DFT results

RbKCeCl6 [P-31c] by r²SCAN+rVV10 => E<sub>hull</sub> 40 meV per atom, E<sub>coh</sub> 3.87 eV per atom, calculated density 2.53 g/cm3
RbTlCl2F2 [Cmcm] by r²SCAN+rVV10 => E<sub>hull</sub> 9 meV per atom, E<sub>coh</sub> 3.21 eV per atom, calculated density 4.38 g/cm3, formation enthalpy with spin-orbit coupling -1.924 eV per atom
SrCa<sub>2</sub>F<sub>7</sub> [Cm] by DFT-r2SCAN => E<sub>hull</sub> 63 meV per atom, E<sub>coh</sub> 4.97 eV per atom, calculated density 3.74 g/cm3
C<sub>8</sub>H<sub>8</sub>N<sub>2</sub>O<sub>4</sub>S<sub>2</sub> [P2<sub>1</sub>/c] by r²SCAN+rVV10 => E<sub>hull</sub> 242 meV per atom, E<sub>coh</sub> 4.81 eV per atom, calculated density 1.71 g/cm3